First-principles data

| Compound | Symmetry | Method | Result |
|---|---|---|---|
| Nb2PdSn2 | Imma | r2SCAN | cell volume 1183 Å³; number of formula units Z 12; volume per atom 19.71 Å³ |
| UAl2Si2 | Cmmm | r2SCAN | volume of the conventional unit cell 353.0 Å³; number of formula units Z 4; volume per atom 17.65 Å³ |
| tetragonal barium strontium tin oxide (BaSr2SnO) | P4/mmm | LDA | unit cell volume (5 atoms) 135.5 Å³ |
| Sc6C2O3 | C2/m | r2SCAN | unit cell volume (22 atoms) 282.9 Å³ |
| orthorhombic yttrium bismuth tantalum oxide (Y2BiTaO7) | Imma | PBE | unit-cell volume 620.8 Å³; number of atoms in the cell 44 |
| monoclinic Ge2 Si5 | Cm | Tersoff (force field) | volume of the unit cell (Z = 4) 580.5 Å³ |
| monoclinic tungsten iridium oxide (WIr3O8) | P2/m | PET-OMat-S (machine-learned potential) | volume of the conventional unit cell 135.1 Å³; number of atoms in the cell 12 |
| monoclinic Ca1 I4 La3 Si2 | Pm | r2SCAN | volume of the unit cell (10 atoms) 335.2 Å³ |
| monoclinic tantalum vanadium nitride (Ta5V3N6) | C2/m | PET-OMat-S (machine-learned potential) | volume of the unit cell (Z = 2) 313.1 Å³ |
| monoclinic rubidium potassium uranium chloride (Rb2KUCl6) | C2/m | r2SCAN+U | cell volume 704.0 Å³; number of atoms in the cell 20; volume per atom 35.20 Å³ |
| tetragonal magnesium mercury oxide (Mg2HgO3) | I4/mmm | r2SCAN | unit-cell volume 138.4 Å³; number of formula units Z 2 |
| orthorhombic intermetallic BaYPd2Al4 | Amm2 | r2SCAN+SOC | volume of the unit cell 349.3 Å³; number of formula units Z 2 |
| Cu8Ga | I4/mmm | PBEsol | unit cell volume (Z = 2) 209.3 Å³ |
| monoclinic tantalum molybdenum vanadium carbide (Ta4MoVC6) | C2/m | PBEsol | unit cell volume 252.2 Å³; number of atoms in the cell 24; volume per atom 10.51 Å³ |
| monoclinic Cs4 O7 P2 | Cm | r2SCAN | volume of the conventional unit cell (26 atoms) 531.7 Å³ |
| monoclinic Ge1 Si1 Sn1 | C2/m | GFN1-xTB (tight binding) | conventional cell volume (12 atoms) 308.8 Å³ |
| tetragonal lithium sodium molybdenum oxide (LiNaMoO4) | I-4 | r2SCAN+D3(BJ) | cell volume V 218.6 Å³; number of formula units Z 2 |
| tetragonal tantalum ruthenium tin germanide (Ta2Ru4SnGe) | I41/amd | r2SCAN | unit-cell volume 490.2 Å³; number of atoms in the cell 32; volume per atom 15.32 Å³ |
| monoclinic potassium thallium indium fluoride (KTl2InF4) | Pm | AM05 | volume of the conventional unit cell 175.0 Å³; number of atoms in the cell 8 |
| rhombohedral intermetallic AgIn | R-3m | PBE | cell volume (hexagonal axes, 6 atoms) 129.1 Å³ |
| rhombohedral magnesium aluminum oxide (MgAl2O4) | R3m | r2SCAN | unit cell volume (hexagonal axes, 168 atoms) 1584 Å³; volume per atom 9.429 Å³ |
| PtLiZn | I4mm | r2SCAN | unit-cell volume 79.86 Å³; number of atoms in the cell 6; volume per atom 13.31 Å³ |
| trigonal Re3 S6 Se2 Sn1 | P3m1 | rVV10 | cell volume 247.2 Å³; number of formula units Z 1; volume per atom 20.60 Å³ |
| orthorhombic nickel tin antimonide (Ni4Sn3Sb) | Pmm2 | r2SCAN | cell volume V 135.8 Å³; number of atoms in the cell 8 |